{"compound": "LaCu2Ga3", "space_group": "P6/mmm", "method": "PET-OMat-S (machine-learned potential)", "formation energy [eV/atom]": -0.4}
{"compound": "KP3O8", "space_group": "No. 147", "method": "r²SCAN", "formation energy [eV/atom]": -2.3}
{"compound": "ZnK2GeCl6", "space_group": "No. 146", "method": "r2SCAN+SOC", "formation energy [eV/atom]": -1.6}
{"compound": "ZnPt2ScLa", "space_group": "No. 119", "method": "rMS-RPBEl", "formation energy [eV/atom]": -1.0}
{"compound": "Hf2MoNi", "space_group": "Fm-3m", "method": "r²SCAN", "formation energy [eV/atom]": -0.2}
{"compound": "Ga3Pd3Sc", "space_group": "No. 148", "method": "r²SCAN", "formation energy [eV/atom]": -0.7}
{"compound": "Nd4C3O4", "space_group": "No. 2", "method": "r²SCAN", "formation energy [eV/atom]": -2.2}
{"compound": "Ru2YGeSi", "space_group": "No. 107", "method": "r²SCAN", "formation energy [eV/atom]": -0.9}
{"compound": "NaHfTa6Bi", "space_group": "P4/nmm", "method": "r²SCAN", "formation energy [eV/atom]": 0.0}
{"compound": "NaScTi2O6", "space_group": "P312", "method": "PBE0", "formation energy [eV/atom]": -3.1}
{"compound": "PrFeSi", "space_group": "P4/nmm", "method": "r²SCAN", "formation energy [eV/atom]": -0.5}
{"compound": "CsK2TlCl4", "space_group": "P2/m", "method": "PET-OMat-S (machine-learned potential)", "formation energy [eV/atom]": -1.9}